Computed values

r2SCAN run on monoclinic BiFeSe [P2_1/c, monoclinic] finished: unit cell volume (12 atoms) = 263.9 Å³
vdW-DF2 run on orthorhombic La3CuO2S3 [Pnma, orthorhombic] finished: unit-cell volume (36 atoms) = 756.7 Å³